First-principles data

| Compound | Space group | System | Functional | Longest N–X distance (X = first-shell neighbor) [Å] | Volumetric change [%] |
|---|---|---|---|---|---|
| C<sub>5</sub>H<sub>11</sub>NO<sub>2</sub> | P2<sub>1</sub>/c, #14 | at 6 GPa | r2SCAN+D3(BJ) | 1.017 | -21.06 |